Simulation summary

At the r2SCAN + SOC level, Ag6GeO4(SO4) (I41/amd) (remark: The undoped crystal's own electrons and holes change the coefficient by 10 μV/K or more up to 10²⁰ per cm³ at 300 K, up to 10²⁰ at 600 K and up to 10²¹ at 900 K, and the second set's often at heavier doping and lower temperature too. Those values, of which some even have their sign reversed, hang on the gap, and on giving electrons and holes the same relaxation time. r2SCAN can close a real gap. HSE06 gives these bands a gap of 0.78 eV) shows a S (undoped, 300 K) of -46 uV/K, a S (undoped, 600 K) of -57 uV/K and a S (undoped, 900 K) of -79 uV/K.